Calculated properties

| compound | symmetry | functional | bulk elastic modulus [GPa] |
|---|---|---|---|
| Bi$_{2}$GeMg | P4/mmm | PET-OMat-S (machine-learned potential) | 47 |
| MgSiZn | Pnma | DFT (r2SCAN) | 77 |